Simulation summary

HSEsol run on BiInO3 (space group No. 62) finished: cell volume (20 atoms) = 266.0 Å³
DFT-PBEsol run on Ca2Cu2In (space group No. 71) finished: cell volume V = 216.3 Å³, number of atoms in the cell = 10
r2SCANh run on HgZn15O16 (space group Cm) finished: cell volume V = 769.9 Å³, number of formula units Z = 2
DFT-r2SCAN run on GdMgIr4 (space group No. 216) finished: volume of the conventional unit cell (24 atoms) = 414.0 Å³, volume per atom = 17.25 Å³
DFT-r2SCAN run on Pb2FeTaO6 (space group No. 123) (remark: not the ground state) finished: volume of the unit cell (10 atoms) = 128.6 Å³
rev-vdW-DF2 run on HgBr2 (space group No. 137) finished: cell volume V = 199.9 Å³, number of atoms in the cell = 6
vdW-DF-cx run on MgGeO2 (space group No. 36) finished: unit cell volume = 194.4 Å³, number of atoms in the cell = 16
DFT-r2SCAN run on CrMnSb2 (space group P-3m1) finished: unit cell volume = 86.68 Å³, number of atoms in the cell = 4
rVV10 run on laitakarite (Bi4Se3) (space group No. 166) finished: unit cell volume (hexagonal axes, 21 atoms) = 669.5 Å³
r2SCAN+rVV10 run on ZnNiCu (space group No. 74) finished: volume of the unit cell (Z = 4) = 145.9 Å³
DFT-r2SCAN run on La2PtGa (space group P21/m) finished: cell volume V (8 atoms) = 214.8 Å³
rev-vdW-DF2 run on h-BN finished: unit-cell volume = 35.85 Å³, number of atoms in the cell = 4